Calculated properties

Within r2SCAN meta-GGA, Ag3SnF7 in No. 8 is found to have an elastic constant (C11) of 84.3 GPa, an elastic constant (C12) of 59.0 GPa, an elastic constant (C13) of 53.7 GPa, an elastic constant (C22) of 67.4 GPa, an elastic constant (C23) of 63.0 GPa and an elastic constant (C33) of 80.9 GPa.